{"compound": "VMn3Pd12", "space_group": "P4/mmm, #123", "method": "r2SCAN with spin–orbit coupling", "MAE per unit volume [MJ/m³]": 0.37, "E_MCA [meV per magnetic atom]": 0.14, "magnetocrystalline anisotropy field μ₀H_A [T]": 1.4, "magnetic hardness parameter": 1.05, "theoretical maximum energy product [kJ/m³]": 86, "net spin magnetization [T]": 0.66}
{"compound": "Fe13Pt3", "space_group": "Amm2, #38", "method": "r2SCAN with spin–orbit coupling", "MAE per unit volume [MJ/m³]": 1.21, "E_MCA [meV per magnetic atom]": 0.12, "magnetocrystalline anisotropy field μ₀H_A [T]": 1.4, "magnetic hardness parameter": 0.56, "theoretical maximum energy product [kJ/m³]": 975, "net spin magnetization [T]": 2.21}
{"compound": "Na6VBr6Cl2", "space_group": "Fm-3m, #225", "method": "r2SCAN with spin–orbit coupling", "MAE per unit volume [MJ/m³]": -0.0021, "E_MCA [meV per magnetic atom]": -0.0049}
{"compound": "Ni14RhGe", "space_group": "Amm2, #38", "method": "r2SCAN with spin–orbit coupling", "MAE per unit volume [MJ/m³]": 0.29, "E_MCA [meV per magnetic atom]": 0.021, "magnetocrystalline anisotropy field μ₀H_A [T]": 1.1, "magnetic hardness parameter": 0.90, "theoretical maximum energy product [kJ/m³]": 88, "net spin magnetization [T]": 0.67}